Within PBEsol, ZnTlAlSe3Te in No. 1 (-0.5% biaxial strain in the (001) plane) is found to have a lowest zone-center optical phonon frequency (negative if imaginary) of 53.97 cm^-1. Within r2SCAN, HfPd2Pt in No. 63 is found to have an average partial charge on hafnium by Bader partitioning of 1.91 e, an average partial charge on palladium by Bader partitioning of -0.47 e and an average partial charge on platinum by Bader partitioning of -0.96 e. A disordered solid solution of Zn0.25Mn0.75Se in No. 216 was studied in r2SCAN, where its volumetric mass density equals 4.64 g/cc. V3N2 in R-3c was studied in isotropic Eliashberg theory in PBEsol, where its superconducting transition temperature from isotropic Eliashberg theory equals 5.2 K. CsLuS2 in No. 194 was studied in r2SCAN+rVV10 (remark: without LO-TO splitting), where its top zone-centre optical mode equals 294 cm^-1. Within PBEsol, ScCoB4 in No. 55 is found to have a TCR at 300 K of 0.52 % per K, a specific electrical resistance at 77 K of 1.4 μΩ-cm, a resistivity of a 8 nm nanowire along the most favorable of the three axes at 300 K of 51 μΩ-cm, an electronic mean free path λ at T = 300 K weighted by contribution to the current of 6.2 nm, a Drude relaxation time at 300 K of 17 fs and an electronic part of the thermal conductivity at 300 K derived from the electrical resistivity via the W–F law of 21 W/m-K. Within r2SCAN + SOC, ZnIn2TeS3 in P1 is found to have an intrinsic Seebeck coefficient at 900 K of -474 uV/K. The Mg_Te defect in MgTeO4 in No. 13 was studied in r2SCAN with HSE06 band edges (remark: further charges may be stable), where its 0–0 transition energy for electron capture starting from charge state 0 equals 2.13 eV and its classical barrier height Eb for radiationless electron capture at defect charge 0 equals 0.02 eV. Ti3RuCN3 in No. 160 was studied in PBEsol, where its mean atomic volume equals 9.7 A^3/atom. Within r2SCAN+U, Cs3Mo6O2(PO4)2(P2O7)4 in P-1 is found to have a C24 of 2.0 GPa, a C25 of -2.6 GPa, a C26 of 4.8 GPa, a C34 of -14.1 GPa, a C35 of -4.0 GPa and a C36 of 4.1 GPa. Within TM, BaPdCuGa in No. 160 is found to have a ΔHf of -0.39 eV/atom. Sr3Ge2O7 in I4/mmm was studied in r2SCAN, where its hole effective mass mh* harmonically averaged over directions equals 1.439 mₑ. Within r2SCAN+rVV10, CuAuSn2Se4 in Fmm2 is found to have a Cu–Se nearest-neighbor distance of 2.41 Å, an Au–Se nearest-neighbor distance of 2.43 Å and a Sn–Se nearest-neighbor distance of 2.73 Å. Within r2SCAN+U, Na2CeNpCl8 in No. 2 is found to have a distance to the convex hull of 61 meV/atom and a volumetric mass density of 3.29 g/cc. PbRhIO6 in No. 149 was studied in r2SCAN, where its Vzz(Pb) equals -14.8 ×10²¹ V/m², its (Vxx − Vyy)/Vzz at the Pb site equals 0.00, its Vzz(Rh) equals -0.51 ×10²¹ V/m², its (Vxx − Vyy)/Vzz at the Rh site equals 0.00, its Vzz(I) equals 7.43 ×10²¹ V/m² and its (Vxx − Vyy)/Vzz at the I site equals 0.00. NiAuS2 in No. 194 was studied in HSE06, where its largest absolute integrated magnetization in any Ni atomic sphere equals 1.13 μ_B. Within PBEsol, LaB2C in No. 166 is found to have a compression modulus of 148 GPa. TiFe4Ir in No. 216 was studied in rVV10, where its net spin moment equals 1.19 μB/atom. ThIBr3 in No. 12 was studied in HSE06, where its computed band gap of the monolayer equals 4.06 eV. The V_O defect in α-niobium(IV) oxide in No. 88 (site 16f at 0.12 0.01 0.26) was studied in r2SCAN with HSE06 band edges (remark: further charges may be stable; The perfect crystal gains by a distortion that a defect or a carrier set off in another calculation, so it is probably unstable at 0 K, and these numbers are for the undistorted form), where its number of unpaired electrons per defect of charge +2 equals 0.00, its number of unpaired electrons per defect of charge +1 equals 1, its number of unpaired electrons per defect of charge 0 equals 0.00 and its number of unpaired electrons per defect of charge -1 equals 1. Within r2SCAN, Mg3Ag7Ga2 in No. 139 is found to have a mean atoms-in-molecules (AIM) basin volume for Mg of 6.0 Å^3, a mean atoms-in-molecules (AIM) basin volume for Ag of 21.7 Å^3 and a mean atoms-in-molecules (AIM) basin volume for Ga of 18.0 Å^3. scandium monotelluride (ScTe) in No. 194 was studied in r2SCAN, where its square root of the Fermi-surface average of v_F² equals 2.87 10⁵ m/s, its plasma frequency ωp along a equals 2.53 eV, its ωp (E ∥ b) equals 2.53 eV and its ωp,c equals 1.74 eV. The S_Hg defect in Ag2HgSiS4 in No. 121 was studied in r2SCAN with HSE06 band edges (remark: further charges may be stable), where its free-to-bound emission linewidth at 300 K (hole capture in charge state -2) equals 0.27 eV. Within r2SCAN, SrNiSi in No. 62 is found to have an ωp of 2.37 eV, a root-mean-square Fermi velocity of 2.97 ×10⁵ m/s, a ρ0 × λ of 27.6 ×10⁻¹⁶ Ω m², an ωp,min of 1.62 eV, a maximum plasma frequency of 2.90 eV and a ρλ along the most favorable axis of 20.7 ×10⁻¹⁶ Ω m². Within r2SCAN, a (100)-oriented SrMg2Pt surface in No. 63 (top layer SrMg2Pt, then SrMg2Pt) is found to have an outward displacement of the outermost Sr atoms relative to the slab centre of -0.07 Å, an outward displacement of the outermost Pt atoms relative to the slab centre of -0.25 Å and an outward displacement of the outermost Mg atoms relative to the slab centre of -0.04 Å. PuCl6 in No. 148 was studied in r2SCAN+rVV10, where its in-plane (ab) electron effective mass equals 22 mₑ and its electron effective mass along the c axis equals 8.3 mₑ. Within HSE06, BaB2O4 in R3c (+1% uniaxial strain along [0001]) is found to have a computed band gap of 6.57 eV. When unstrained BaB2O4 (R3c) is measured, the band gap is 6.2 eV (direct). GdAl2Si2 in P-3m1 was studied in r2SCAN, where its unscreened intraband plasma energy equals 4.43 eV, its lowest of the three principal unscreened plasma energies equals 1.84 eV, its lowest volume plasmon energy Ep equals 15.47 eV, its solar absorptance of an opaque sample equals 49 %, its luminous transmittance of a 10 nm thick film equals 25 % and its spectral extent of optical hyperbolicity equals 0.21 eV. Ni3Cu in No. 62 was studied in r2SCAN, where its density of states at the Fermi level equals 0.98 per eV per atom. Holes in AlNbO4 in C2/m was studied in r2SCAN + SOC (remark: The holes are so heavy that they may hop rather than move in bands, which the calculation assumes), where its maximum power factor divided by relaxation time at 300 K equals 5.2 ×10¹⁰ W/(m K² s), its maximum power factor divided by relaxation time at 600 K equals 5.2 ×10¹⁰ W/(m K² s) and its maximum power factor divided by relaxation time at 900 K equals 4.7 ×10¹⁰ W/(m K² s). Within r2SCAN with the coupling to phonons, Sc4TiN5 in No. 139 is found to have a Sommerfeld constant from r2SCAN with any spin-orbit coupling correction included of 5.10 mJ/(mol K²). Within HSE06 + SOC, CB electrons in Sr2Hf3O8 in No. 12 is found to have a maximum power factor divided by relaxation time at 300 K of 10 ×10¹⁰ W/(m K² s), a maximum power factor divided by relaxation time at 600 K of 27 ×10¹⁰ W/(m K² s) and a maximum power factor divided by relaxation time at 900 K of 44 ×10¹⁰ W/(m K² s).